Simulation summary

At the r2SCAN+rVV10 level, Nb1 Ta6 [R-3] shows a conventional cell volume (hexagonal axes) of 375.7 Å³ and a number of formula units Z of 3. According to PET-MAD-S 1.6 (machine-learned potential), Ag3 Au2 Ca2 [C2/m] has a conventional cell volume (14 atoms) of 304.1 Å³.